Formula; Space group; Theory; Remark; Result
NaH3Se2O6; P21/c; revPBE; it relaxed far from the starting structure; cell volume (24 atoms) 364.6 Å³
tetragonal Zr4PtGe; I422, tetragonal; PBEsol; -; cell volume (Z = 2) 235.0 Å³